First-principles data

Calculations on a neutral N vacancy in CeAl2N3 [Cmc21] with r2SCAN yield a change of the net moment by a vacancy of 0.08 μB.
Calculations on a neutral Cd vacancy in TiCdAl2As4 [I-4] with r2SCAN yield a change of the net moment by a vacancy of 2 μB.
Calculations on a neutral Al vacancy in Ti4AlC3 [P63/mmc] with r2SCAN yield a change of the net moment by a vacancy of 0.00 μB.
Calculations on a neutral silver vacancy in trigonal Na2AgTiCl6 [P-31c] with r2SCAN yield a change of the net moment by a vacancy of -1 μB.
Calculations on a neutral oxygen vacancy in orthorhombic gadolinium nickelate with r2SCAN yield a change of the net moment by a vacancy of 2 μB.
With r2SCAN, we obtain for a neutral gallium vacancy in orthorhombic YPdGa [Pnma] a change of the net moment by a vacancy of 0.00 μB.
Calculations on a neutral oxygen vacancy in tetragonal Bi2PdO4 [P4/ncc] with r2SCAN yield a change of the net moment by a vacancy of 0.00 μB.
Calculations on a neutral Ag vacancy in Y2AgS [Cmcm] with r2SCAN yield a change of the net moment by a vacancy of 0.00 μB.